r2SCAN predicts that BaZn5Ga7 (Imm2) has an absorption cross section per unit volume of a small sphere in water from 400 to 700 nm of 6.0 μm²/μm³ and an absorption cross section per unit volume of a small sphere in water from 700 to 1350 nm of 1.7 μm²/μm³.
r2SCAN gives tetragonal Ag2Sc (No. 139) an absorption cross section per unit volume of a small sphere in water from 400 to 700 nm of 21 μm²/μm³ and an absorption cross section per unit volume of a small sphere in water from 700 to 1350 nm of 6.7 μm²/μm³.
r2SCAN gives tetragonal IrNiCr2 (No. 123) an absorption cross section per unit volume of a small sphere in water from 400 to 700 nm of 7.2 μm²/μm³ and an absorption cross section per unit volume of a small sphere in water from 700 to 1350 nm of 3.9 μm²/μm³.
r2SCAN gives orthorhombic SnGa3Sr2 (No. 69) an absorption cross section per unit volume of a small sphere in water from 400 to 700 nm of 12 μm²/μm³ and an absorption cross section per unit volume of a small sphere in water from 700 to 1350 nm of 5.1 μm²/μm³.
r2SCAN gives tetragonal Pd4YAs2 (No. 136) an absorption cross section per unit volume of a small sphere in water from 400 to 700 nm of 23 μm²/μm³ and an absorption cross section per unit volume of a small sphere in water from 700 to 1350 nm of 5.8 μm²/μm³.
r2SCAN predicts that tetragonal RuNiYGe2 (No. 119) has an absorption cross section per unit volume of a small sphere in water from 400 to 700 nm of 18 μm²/μm³ and an absorption cross section per unit volume of a small sphere in water from 700 to 1350 nm of 6.0 μm²/μm³.
r2SCAN gives tetragonal GaPt4La2Ge3 (No. 115) an absorption cross section per unit volume of a small sphere in water from 400 to 700 nm of 22 μm²/μm³ and an absorption cross section per unit volume of a small sphere in water from 700 to 1350 nm of 6.6 μm²/μm³.
r2SCAN gives hexagonal Ir3VZr2 (No. 194) an absorption cross section per unit volume of a small sphere in water from 400 to 700 nm of 9.7 μm²/μm³ and an absorption cross section per unit volume of a small sphere in water from 700 to 1350 nm of 3.3 μm²/μm³.
r2SCAN predicts that Mg3Zn4 (P63/m) has an absorption cross section per unit volume of a small sphere in water from 400 to 700 nm of 5.3 μm²/μm³ and an absorption cross section per unit volume of a small sphere in water from 700 to 1350 nm of 1.5 μm²/μm³.
r2SCAN gives orthorhombic NiFeY (No. 74) an absorption cross section per unit volume of a small sphere in water from 400 to 700 nm of 15 μm²/μm³ and an absorption cross section per unit volume of a small sphere in water from 700 to 1350 nm of 4.4 μm²/μm³.
r²SCAN+rVV10 predicts that hexagonal SnTeSe3 (No. 186) has an absorption cross section per unit volume of a small sphere in water from 400 to 700 nm of 9.6 μm²/μm³ and an absorption cross section per unit volume of a small sphere in water from 700 to 1350 nm of 2.9 μm²/μm³.
r2SCAN predicts that hexagonal AlTi6As2 (No. 189) has an absorption cross section per unit volume of a small sphere in water from 400 to 700 nm of 15 μm²/μm³ and an absorption cross section per unit volume of a small sphere in water from 700 to 1350 nm of 3.9 μm²/μm³.
r2SCAN gives tetragonal AuNi2Fe (No. 139) an absorption cross section per unit volume of a small sphere in water from 400 to 700 nm of 14 μm²/μm³ and an absorption cross section per unit volume of a small sphere in water from 700 to 1350 nm of 4.2 μm²/μm³.
r2SCAN predicts that NiZnP (F-43m) has an absorption cross section per unit volume of a small sphere in water from 400 to 700 nm of 11 μm²/μm³ and an absorption cross section per unit volume of a small sphere in water from 700 to 1350 nm of 16 μm²/μm³.
r2SCAN gives tetragonal Ni12TaGe3 (No. 123) an absorption cross section per unit volume of a small sphere in water from 400 to 700 nm of 14 μm²/μm³ and an absorption cross section per unit volume of a small sphere in water from 700 to 1350 nm of 2.5 μm²/μm³.
r2SCAN predicts that Mg2Rh5ZnB2 (P4/mbm) has an absorption cross section per unit volume of a small sphere in water from 400 to 700 nm of 20 μm²/μm³ and an absorption cross section per unit volume of a small sphere in water from 700 to 1350 nm of 5.8 μm²/μm³.
r2SCAN gives trigonal Zn8Sc3Y (No. 156) an absorption cross section per unit volume of a small sphere in water from 400 to 700 nm of 23 μm²/μm³ and an absorption cross section per unit volume of a small sphere in water from 700 to 1350 nm of 4.9 μm²/μm³.
r2SCAN predicts that tetragonal Ag3RuY4 (No. 123) has an absorption cross section per unit volume of a small sphere in water from 400 to 700 nm of 27 μm²/μm³ and an absorption cross section per unit volume of a small sphere in water from 700 to 1350 nm of 8.1 μm²/μm³.
r2SCAN gives tetragonal Sn2Pt9Y (No. 123) an absorption cross section per unit volume of a small sphere in water from 400 to 700 nm of 10 μm²/μm³ and an absorption cross section per unit volume of a small sphere in water from 700 to 1350 nm of 3.2 μm²/μm³.
r2SCAN gives Ti3ZnIn2 (P4/mmm) an absorption cross section per unit volume of a small sphere in water from 400 to 700 nm of 17 μm²/μm³ and an absorption cross section per unit volume of a small sphere in water from 700 to 1350 nm of 5.7 μm²/μm³.
r²SCAN+rVV10 gives rhombohedral Bi4SeS2 (No. 166) an absorption cross section per unit volume of a small sphere in water from 400 to 700 nm of 7.5 μm²/μm³ and an absorption cross section per unit volume of a small sphere in water from 700 to 1350 nm of 4.5 μm²/μm³.
r2SCAN predicts that Ti3Te (Pm-3m) has an absorption cross section per unit volume of a small sphere in water from 400 to 700 nm of 17 μm²/μm³ and an absorption cross section per unit volume of a small sphere in water from 700 to 1350 nm of 4.7 μm²/μm³.
r2SCAN gives orthorhombic Zn5Ni4La2 (No. 69) an absorption cross section per unit volume of a small sphere in water from 400 to 700 nm of 17 μm²/μm³ and an absorption cross section per unit volume of a small sphere in water from 700 to 1350 nm of 5.6 μm²/μm³.
r2SCAN gives tetragonal MnZr2Mg (No. 123) an absorption cross section per unit volume of a small sphere in water from 400 to 700 nm of 16 μm²/μm³ and an absorption cross section per unit volume of a small sphere in water from 700 to 1350 nm of 4.9 μm²/μm³.
r²SCAN+rVV10 predicts that tetragonal ZnPd3Ba2Sb4 (No. 115) has an absorption cross section per unit volume of a small sphere in water from 400 to 700 nm of 19 μm²/μm³ and an absorption cross section per unit volume of a small sphere in water from 700 to 1350 nm of 10 μm²/μm³.
r2SCAN gives RbAg5Se3 (P4/nbm) an absorption cross section per unit volume of a small sphere in water from 400 to 700 nm of 6.4 μm²/μm³ and an absorption cross section per unit volume of a small sphere in water from 700 to 1350 nm of 2.3 μm²/μm³.
r2SCAN predicts that SrGaGe2 (P-3m1) has an absorption cross section per unit volume of a small sphere in water from 400 to 700 nm of 8.2 μm²/μm³ and an absorption cross section per unit volume of a small sphere in water from 700 to 1350 nm of 2.0 μm²/μm³.
r2SCAN predicts that tetragonal PtPd6Sc (No. 123) has an absorption cross section per unit volume of a small sphere in water from 400 to 700 nm of 13 μm²/μm³ and an absorption cross section per unit volume of a small sphere in water from 700 to 1350 nm of 4.8 μm²/μm³.
r2SCAN gives Ti3Pd2Al2 (R-3m) an absorption cross section per unit volume of a small sphere in water from 400 to 700 nm of 15 μm²/μm³ and an absorption cross section per unit volume of a small sphere in water from 700 to 1350 nm of 5.1 μm²/μm³.
r²SCAN+rVV10 predicts that orthorhombic TaHg2F6 (No. 65) has an absorption cross section per unit volume of a small sphere in water from 400 to 700 nm of 33 μm²/μm³ and an absorption cross section per unit volume of a small sphere in water from 700 to 1350 nm of 0.59 μm²/μm³.
r2SCAN gives tetragonal Zn4Au8Sc (No. 139) an absorption cross section per unit volume of a small sphere in water from 400 to 700 nm of 19 μm²/μm³ and an absorption cross section per unit volume of a small sphere in water from 700 to 1350 nm of 2.9 μm²/μm³.
r2SCAN predicts that SrGa (Cmcm) has an absorption cross section per unit volume of a small sphere in water from 400 to 700 nm of 23 μm²/μm³ and an absorption cross section per unit volume of a small sphere in water from 700 to 1350 nm of 8.1 μm²/μm³.